| Formula | Symmetry | System | Method | Remark | Result |
|---|---|---|---|---|---|
| Bi$_{2}$CuScS$_{5}$ | Cmc2$_{1}$ | electrons | HSE06 + spin-orbit coupling | - | Seebeck coefficient at 600 K and a carrier concentration of 1e+18 cm⁻³ -577 μV/K; Seebeck coefficient at 600 K and a carrier concentration of 1e+19 cm⁻³ -382 μV/K; Seebeck coefficient at 600 K and a carrier concentration of 1e+20 cm⁻³ -211 μV/K; Seebeck coefficient at 600 K and a carrier concentration of 1e+21 cm⁻³ -73 μV/K |
| MgCd$_{3}$Se$_{4}$ | P-43m | electrons | HSE06 + spin-orbit coupling | - | Seebeck coefficient at 600 K and a carrier concentration of 1e+18 cm⁻³ -338 μV/K; Seebeck coefficient at 600 K and a carrier concentration of 1e+19 cm⁻³ -157 μV/K; Seebeck coefficient at 600 K and a carrier concentration of 1e+20 cm⁻³ -48 μV/K |
| HgZnS$_{2}$ | P-4m2 | holes | r²SCAN + spin-orbit coupling | The undoped crystal's own electrons and holes change the coefficient by 10 μV/K or more up to 10¹⁸ per cm³ at 900 K, and the second set's often at heavier doping and lower temperature too. Those values hang on the gap, and on giving electrons and holes the same relaxation time. r2SCAN usually makes a gap too narrow. HSE06 gives these bands a gap of 1.54 eV | Seebeck coefficient at 600 K and a carrier concentration of 1e+18 cm⁻³ 627 μV/K; Seebeck coefficient at 600 K and a carrier concentration of 1e+19 cm⁻³ 429 μV/K; Seebeck coefficient at 600 K and a carrier concentration of 1e+20 cm⁻³ 240 μV/K; Seebeck coefficient at 600 K and a carrier concentration of 1e+21 cm⁻³ 104 μV/K |
| TaO2 | I41/a | electrons | r²SCAN + spin-orbit coupling | The undoped crystal's own electrons and holes change the coefficient by 10 μV/K or more up to 10¹⁹ per cm³ at 600 K and up to 10²⁰ at 900 K, and the second set's often at heavier doping and lower temperature too. Those values hang on the gap, and on giving electrons and holes the same relaxation time. r2SCAN usually makes a gap too narrow. HSE06 gives these bands a gap of 1.07 eV | Seebeck coefficient at 600 K and a carrier concentration of 1e+18 cm⁻³ -307 μV/K; Seebeck coefficient at 600 K and a carrier concentration of 1e+19 cm⁻³ -351 μV/K; Seebeck coefficient at 600 K and a carrier concentration of 1e+20 cm⁻³ -231 μV/K; Seebeck coefficient at 600 K and a carrier concentration of 1e+21 cm⁻³ -96 μV/K |
| Sc$_{4}$GeTe$_{4}$ | C2/m | holes | r²SCAN + spin-orbit coupling | The undoped crystal's own electrons and holes change the coefficient by 10 μV/K or more up to 10²⁰ per cm³ at 300 K, up to 10²⁰ at 600 K and up to 10²⁰ at 900 K, and the second set's often at heavier doping and lower temperature too. Those values, of which some even have their sign reversed, hang on the overlap, and on giving electrons and holes the same relaxation time. r2SCAN can close a real gap. HSE06 gives these bands no gap | Seebeck coefficient at 600 K and a carrier concentration of 1e+18 cm⁻³ -31 μV/K; Seebeck coefficient at 600 K and a carrier concentration of 1e+19 cm⁻³ -31 μV/K; Seebeck coefficient at 600 K and a carrier concentration of 1e+20 cm⁻³ -25 μV/K; Seebeck coefficient at 600 K and a carrier concentration of 1e+21 cm⁻³ 30 μV/K |
| C$_{8}$H$_{8}$CaO$_{8}$ | P-1 | holes | r²SCAN + spin-orbit coupling | The holes are so heavy that they may hop rather than move in bands, which the calculation assumes | Seebeck coefficient at 600 K and a carrier concentration of 1e+18 cm⁻³ 741 μV/K; Seebeck coefficient at 600 K and a carrier concentration of 1e+19 cm⁻³ 543 μV/K; Seebeck coefficient at 600 K and a carrier concentration of 1e+20 cm⁻³ 343 μV/K; Seebeck coefficient at 600 K and a carrier concentration of 1e+21 cm⁻³ 134 μV/K |
| Ba$_{4}$Nb$_{2}$O$_{9}$ | P-3m1 | holes | r²SCAN + spin-orbit coupling | - | Seebeck coefficient at 600 K and a carrier concentration of 1e+18 cm⁻³ 804 μV/K; Seebeck coefficient at 600 K and a carrier concentration of 1e+19 cm⁻³ 606 μV/K; Seebeck coefficient at 600 K and a carrier concentration of 1e+20 cm⁻³ 408 μV/K; Seebeck coefficient at 600 K and a carrier concentration of 1e+21 cm⁻³ 219 μV/K |
| Be2Sn2As3P | C2 | holes | r²SCAN + spin-orbit coupling | The undoped crystal's own electrons and holes change the coefficient by 10 μV/K or more up to 10¹⁸ per cm³ at 900 K, and the second set's often at heavier doping and lower temperature too. Those values hang on the gap, and on giving electrons and holes the same relaxation time. r2SCAN usually makes a gap too narrow. HSE06 gives these bands a gap of 1.26 eV | Seebeck coefficient at 600 K and a carrier concentration of 1e+18 cm⁻³ 527 μV/K; Seebeck coefficient at 600 K and a carrier concentration of 1e+19 cm⁻³ 336 μV/K; Seebeck coefficient at 600 K and a carrier concentration of 1e+20 cm⁻³ 174 μV/K; Seebeck coefficient at 600 K and a carrier concentration of 1e+21 cm⁻³ 69 μV/K |
| GaSnO(BO$_{3}$) | Pnma | electrons | r²SCAN + spin-orbit coupling | - | Seebeck coefficient at 600 K and a carrier concentration of 1e+18 cm⁻³ -733 μV/K; Seebeck coefficient at 600 K and a carrier concentration of 1e+19 cm⁻³ -535 μV/K; Seebeck coefficient at 600 K and a carrier concentration of 1e+20 cm⁻³ -336 μV/K; Seebeck coefficient at 600 K and a carrier concentration of 1e+21 cm⁻³ -139 μV/K |
| germanium monoxide | Pca2$_{1}$ | holes | r²SCAN + spin-orbit coupling | - | Seebeck coefficient at 600 K and a carrier concentration of 1e+18 cm⁻³ 592 μV/K; Seebeck coefficient at 600 K and a carrier concentration of 1e+19 cm⁻³ 394 μV/K; Seebeck coefficient at 600 K and a carrier concentration of 1e+20 cm⁻³ 202 μV/K; Seebeck coefficient at 600 K and a carrier concentration of 1e+21 cm⁻³ 59 μV/K |
| α-potassium bifluoride | I4/mcm | electrons | r²SCAN + spin-orbit coupling | - | Seebeck coefficient at 600 K and a carrier concentration of 1e+18 cm⁻³ -512 μV/K; Seebeck coefficient at 600 K and a carrier concentration of 1e+19 cm⁻³ -316 μV/K; Seebeck coefficient at 600 K and a carrier concentration of 1e+20 cm⁻³ -137 μV/K |
| Ba$_{4}$BiInO$_{8}$ | Cmmm | electrons | HSE06 + spin-orbit coupling | - | Seebeck coefficient at 600 K and a carrier concentration of 1e+18 cm⁻³ -501 μV/K; Seebeck coefficient at 600 K and a carrier concentration of 1e+19 cm⁻³ -306 μV/K; Seebeck coefficient at 600 K and a carrier concentration of 1e+20 cm⁻³ -132 μV/K; Seebeck coefficient at 600 K and a carrier concentration of 1e+21 cm⁻³ -47 μV/K |
| La2ZrO5 | Pnma | holes | r²SCAN + spin-orbit coupling | - | Seebeck coefficient at 600 K and a carrier concentration of 1e+18 cm⁻³ 763 μV/K; Seebeck coefficient at 600 K and a carrier concentration of 1e+19 cm⁻³ 565 μV/K; Seebeck coefficient at 600 K and a carrier concentration of 1e+20 cm⁻³ 367 μV/K; Seebeck coefficient at 600 K and a carrier concentration of 1e+21 cm⁻³ 171 μV/K |
| 3R-ZrCl2 | R3m | holes | r²SCAN + spin-orbit coupling | The undoped crystal's own electrons and holes change the coefficient by 10 μV/K or more up to 10¹⁸ per cm³ at 900 K, and the second set's often at heavier doping and lower temperature too. Those values hang on the gap, and on giving electrons and holes the same relaxation time. r2SCAN usually makes a gap too narrow. HSE06 gives these bands a gap of 1.36 eV | Seebeck coefficient at 600 K and a carrier concentration of 1e+18 cm⁻³ 657 μV/K; Seebeck coefficient at 600 K and a carrier concentration of 1e+19 cm⁻³ 460 μV/K; Seebeck coefficient at 600 K and a carrier concentration of 1e+20 cm⁻³ 263 μV/K; Seebeck coefficient at 600 K and a carrier concentration of 1e+21 cm⁻³ 84 μV/K |
| La$_{6}$WO$_{12}$ | R-3 | holes | r²SCAN + spin-orbit coupling | The holes are so heavy that they may hop rather than move in bands, which the calculation assumes | Seebeck coefficient at 600 K and a carrier concentration of 1e+18 cm⁻³ 830 μV/K; Seebeck coefficient at 600 K and a carrier concentration of 1e+19 cm⁻³ 632 μV/K; Seebeck coefficient at 600 K and a carrier concentration of 1e+20 cm⁻³ 433 μV/K; Seebeck coefficient at 600 K and a carrier concentration of 1e+21 cm⁻³ 233 μV/K |
| Rb$_{4}$H$_{4}$Te$_{2}$O$_{10}$·10H$_{2}$O | P-1 | holes | HSE06 + spin-orbit coupling | The holes are so heavy that they may hop rather than move in bands, which the calculation assumes | Seebeck coefficient at 600 K and a carrier concentration of 1e+18 cm⁻³ 793 μV/K; Seebeck coefficient at 600 K and a carrier concentration of 1e+19 cm⁻³ 595 μV/K; Seebeck coefficient at 600 K and a carrier concentration of 1e+20 cm⁻³ 396 μV/K; Seebeck coefficient at 600 K and a carrier concentration of 1e+21 cm⁻³ 195 μV/K |
| YScO2S | P4mm | holes | r²SCAN + spin-orbit coupling | - | Seebeck coefficient at 600 K and a carrier concentration of 1e+18 cm⁻³ 774 μV/K; Seebeck coefficient at 600 K and a carrier concentration of 1e+19 cm⁻³ 576 μV/K; Seebeck coefficient at 600 K and a carrier concentration of 1e+20 cm⁻³ 380 μV/K; Seebeck coefficient at 600 K and a carrier concentration of 1e+21 cm⁻³ 195 μV/K |
| CaAgBiF6 | P4_2nm | holes | HSE06 + spin-orbit coupling | The holes are so heavy that they may hop rather than move in bands, which the calculation assumes | Seebeck coefficient at 600 K and a carrier concentration of 1e+18 cm⁻³ 820 μV/K; Seebeck coefficient at 600 K and a carrier concentration of 1e+19 cm⁻³ 621 μV/K; Seebeck coefficient at 600 K and a carrier concentration of 1e+20 cm⁻³ 422 μV/K; Seebeck coefficient at 600 K and a carrier concentration of 1e+21 cm⁻³ 220 μV/K |
| Sr$_{2}$SnSbP | P2$_{1}$/m | electrons | HSE06 + spin-orbit coupling | - | Seebeck coefficient at 600 K and a carrier concentration of 1e+18 cm⁻³ -425 μV/K; Seebeck coefficient at 600 K and a carrier concentration of 1e+19 cm⁻³ -235 μV/K; Seebeck coefficient at 600 K and a carrier concentration of 1e+20 cm⁻³ -100 μV/K; Seebeck coefficient at 600 K and a carrier concentration of 1e+21 cm⁻³ -75 μV/K |
| KCuO2 | Cmcm | holes | HSE06 + spin-orbit coupling | - | Seebeck coefficient at 600 K and a carrier concentration of 1e+18 cm⁻³ 806 μV/K; Seebeck coefficient at 600 K and a carrier concentration of 1e+19 cm⁻³ 608 μV/K; Seebeck coefficient at 600 K and a carrier concentration of 1e+20 cm⁻³ 410 μV/K; Seebeck coefficient at 600 K and a carrier concentration of 1e+21 cm⁻³ 216 μV/K |
| calcium titanate | Cmcm | holes | r²SCAN + spin-orbit coupling | - | Seebeck coefficient at 600 K and a carrier concentration of 1e+18 cm⁻³ 726 μV/K; Seebeck coefficient at 600 K and a carrier concentration of 1e+19 cm⁻³ 528 μV/K; Seebeck coefficient at 600 K and a carrier concentration of 1e+20 cm⁻³ 331 μV/K; Seebeck coefficient at 600 K and a carrier concentration of 1e+21 cm⁻³ 150 μV/K |
| Sn$_{4}$GeSe$_{5}$ | I4 | holes | r²SCAN + spin-orbit coupling | The undoped crystal's own electrons and holes change the coefficient by 10 μV/K or more up to 10¹⁹ per cm³ at 600 K and up to 10²⁰ at 900 K, and the second set's often at heavier doping and lower temperature too. Those values hang on the gap, and on giving electrons and holes the same relaxation time. r2SCAN usually makes a gap too narrow. HSE06 gives these bands a gap of 0.34 eV | Seebeck coefficient at 600 K and a carrier concentration of 1e+18 cm⁻³ 27 μV/K; Seebeck coefficient at 600 K and a carrier concentration of 1e+19 cm⁻³ 270 μV/K; Seebeck coefficient at 600 K and a carrier concentration of 1e+20 cm⁻³ 193 μV/K; Seebeck coefficient at 600 K and a carrier concentration of 1e+21 cm⁻³ 76 μV/K |
| HfAuIn | F-43m | holes | r²SCAN + spin-orbit coupling | The undoped crystal's own electrons and holes change the coefficient by 10 μV/K or more up to 10¹⁹ per cm³ at 600 K and up to 10²⁰ at 900 K, and the second set's often at heavier doping and lower temperature too. Those values, of which some even have their sign reversed, hang on the gap, and on giving electrons and holes the same relaxation time. HSE06 gives these bands a gap of 0.51 eV | Seebeck coefficient at 600 K and a carrier concentration of 1e+18 cm⁻³ -123 μV/K; Seebeck coefficient at 600 K and a carrier concentration of 1e+19 cm⁻³ 334 μV/K; Seebeck coefficient at 600 K and a carrier concentration of 1e+20 cm⁻³ 267 μV/K; Seebeck coefficient at 600 K and a carrier concentration of 1e+21 cm⁻³ 99 μV/K |
| Na$_{2}$P$_{2}$S$_{6}$ | P2$_{1}$/m | electrons | HSE06 + spin-orbit coupling | - | Seebeck coefficient at 600 K and a carrier concentration of 1e+18 cm⁻³ -722 μV/K; Seebeck coefficient at 600 K and a carrier concentration of 1e+19 cm⁻³ -523 μV/K; Seebeck coefficient at 600 K and a carrier concentration of 1e+20 cm⁻³ -325 μV/K; Seebeck coefficient at 600 K and a carrier concentration of 1e+21 cm⁻³ -130 μV/K |
| 2H-tin disulfide | P-3m1 | electrons | r²SCAN + spin-orbit coupling | - | Seebeck coefficient at 600 K and a carrier concentration of 1e+18 cm⁻³ -658 μV/K; Seebeck coefficient at 600 K and a carrier concentration of 1e+19 cm⁻³ -460 μV/K; Seebeck coefficient at 600 K and a carrier concentration of 1e+20 cm⁻³ -265 μV/K; Seebeck coefficient at 600 K and a carrier concentration of 1e+21 cm⁻³ -96 μV/K |
| Ag2MgO4 | I41/a | electrons | r²SCAN + spin-orbit coupling | The undoped crystal's own electrons and holes change the coefficient by 10 μV/K or more up to 10¹⁸ per cm³ at 900 K, and the second set's often at heavier doping and lower temperature too. Those values hang on the gap, and on giving electrons and holes the same relaxation time. r2SCAN usually makes a gap too narrow | Seebeck coefficient at 600 K and a carrier concentration of 1e+18 cm⁻³ -683 μV/K; Seebeck coefficient at 600 K and a carrier concentration of 1e+19 cm⁻³ -485 μV/K; Seebeck coefficient at 600 K and a carrier concentration of 1e+20 cm⁻³ -291 μV/K; Seebeck coefficient at 600 K and a carrier concentration of 1e+21 cm⁻³ -128 μV/K |
| BaSi$_{2}$O$_{2}$N$_{2}$ | Pbcn | holes | r²SCAN + spin-orbit coupling | - | Seebeck coefficient at 600 K and a carrier concentration of 1e+18 cm⁻³ 706 μV/K; Seebeck coefficient at 600 K and a carrier concentration of 1e+19 cm⁻³ 508 μV/K; Seebeck coefficient at 600 K and a carrier concentration of 1e+20 cm⁻³ 314 μV/K; Seebeck coefficient at 600 K and a carrier concentration of 1e+21 cm⁻³ 150 μV/K |
| AgZnGaS$_{3}$ | Cm | holes | HSE06 + spin-orbit coupling | - | Seebeck coefficient at 600 K and a carrier concentration of 1e+18 cm⁻³ 667 μV/K; Seebeck coefficient at 600 K and a carrier concentration of 1e+19 cm⁻³ 468 μV/K; Seebeck coefficient at 600 K and a carrier concentration of 1e+20 cm⁻³ 271 μV/K; Seebeck coefficient at 600 K and a carrier concentration of 1e+21 cm⁻³ 88 μV/K |
| perovskite lanthanum yttrium oxide | - | holes | r²SCAN + spin-orbit coupling | - | Seebeck coefficient at 600 K and a carrier concentration of 1e+18 cm⁻³ 808 μV/K; Seebeck coefficient at 600 K and a carrier concentration of 1e+19 cm⁻³ 609 μV/K; Seebeck coefficient at 600 K and a carrier concentration of 1e+20 cm⁻³ 411 μV/K; Seebeck coefficient at 600 K and a carrier concentration of 1e+21 cm⁻³ 214 μV/K |
| GeF$_{3}$ | Fm-3m | electrons | HSE06 + spin-orbit coupling | - | Seebeck coefficient at 600 K and a carrier concentration of 1e+18 cm⁻³ -618 μV/K; Seebeck coefficient at 600 K and a carrier concentration of 1e+19 cm⁻³ -420 μV/K; Seebeck coefficient at 600 K and a carrier concentration of 1e+20 cm⁻³ -228 μV/K; Seebeck coefficient at 600 K and a carrier concentration of 1e+21 cm⁻³ -77 μV/K |
| LaPdSbO$_{6}$ | P312 | holes | HSE06 + spin-orbit coupling | - | Seebeck coefficient at 600 K and a carrier concentration of 1e+18 cm⁻³ 802 μV/K; Seebeck coefficient at 600 K and a carrier concentration of 1e+19 cm⁻³ 604 μV/K; Seebeck coefficient at 600 K and a carrier concentration of 1e+20 cm⁻³ 407 μV/K; Seebeck coefficient at 600 K and a carrier concentration of 1e+21 cm⁻³ 218 μV/K |
| InO | I4/mmm | electrons | HSE06 + spin-orbit coupling | - | Seebeck coefficient at 600 K and a carrier concentration of 1e+18 cm⁻³ -374 μV/K; Seebeck coefficient at 600 K and a carrier concentration of 1e+19 cm⁻³ -187 μV/K; Seebeck coefficient at 600 K and a carrier concentration of 1e+20 cm⁻³ -58 μV/K |